Calculated properties

Compound, Space group, Method, Result
AgS, C2/c, r2SCAN meta-GGA, conventional cell volume 159.3 Å³; number of formula units Z 4
In2SnBi2, C2/m, r2SCAN meta-GGA, volume of the conventional unit cell 589.3 Å³; number of atoms in the cell 20
AlZn3, I4/mmm, OFR2, cell volume V (Z = 2) 117.8 Å³
Ag4Au3, C2/m, DFT (PBEsol), unit cell volume 240.5 Å³; number of formula units Z 2
Hg2S5Se2Zn5, R3m, r2SCAN meta-GGA, "unit-cell volume (hexagonal axes, 42 atoms) 932.8 Å³"
BaO6SnSrTi, Pmmm, PW91, volume of the unit cell (Z = 1) 134.5 Å³
Ti2PtB3, P-3m1, r2SCAN meta-GGA, unit cell volume (Z = 2) 124.6 Å³
C3Ge4Hf3Si4, R3m, r²SCAN+rVV10, "volume of the conventional unit cell (hexagonal axes, 42 atoms) 703.1 Å³; volume per atom 16.74 Å³"
HfSiTi, P63/mmc, DFT (PBEsol), conventional cell volume 97.37 Å³; number of formula units Z 2
AlGaPSb, Pm, DFT (PBEsol), cell volume (8 atoms) 193.7 Å³
BaCuGaZn, R3m, r²SCAN+SOC, unit-cell volume (hexagonal axes) 281.9 Å³; number of formula units Z 3
Hg2MgSSeTe, P1, DFT (PBEsol), volume of the unit cell 170.9 Å³; number of atoms in the cell 6